## filled skutterudite PrRu₄As₁₂
r²SCAN results
modulus of rigidity: 81.0 GPa
Young's modulus: 203 GPa
Poisson's coefficient ν: 0.25
crystal density: 7.70 g/cm3
bulk modulus: 137 GPa
universal elastic anisotropy index: 0.04

## LiSrBS₃ (Pnma)
r²SCAN results
modulus of rigidity: 21.4 GPa
Young's modulus: 54.0 GPa
Poisson's coefficient ν: 0.26
crystal density: 2.75 g/cm3
bulk modulus: 37.9 GPa
universal elastic anisotropy index: 0.29

## Ti₂Cu₃ (P4/nmm)
r²SCAN results
modulus of rigidity: 65.8 GPa
Young's modulus: 172 GPa
Poisson's coefficient ν: 0.31
crystal density: 7.02 g/cm3
bulk modulus: 151 GPa
universal elastic anisotropy index: 1.9

## NiPdZnIn (F4̄3m)
r²SCAN results
modulus of rigidity: 22.3 GPa
Young's modulus: 63.6 GPa
Poisson's coefficient ν: 0.43
crystal density: 9.77 g/cm3
bulk modulus: 147 GPa
universal elastic anisotropy index: 17